Calculated properties

| crystal | symmetry | theory | reflectivity (450 nm) [%] | reflectivity (550 nm) [%] | reflectivity (633 nm) [%] | reflectivity (650 nm) [%] |
|---|---|---|---|---|---|---|
| Ti2Pd2In | #136 | DFT-r2SCAN | 53 | 60 | 61 | 61 |
| Cu3ZnNi4O12 | #204 | r²SCAN+U | 34 | 29 | 33 | 34 |
| SrMnC | #129 | r²SCAN+rVV10 | 26 | 39 | 47 | 48 |
| BaAu2Ga | #62 | DFT-r2SCAN | 47 | 54 | 53 | 53 |